DFT results

Calculations on InO(OH) (indium oxyhydroxide) [Pmn2$_1$] with r²SCAN yield a static dielectric constant ε$_0$ of 10.
With PBEsol+U, we obtain for SrIrO$_4$ [C2/c] a static dielectric constant ε$_0$ of 17.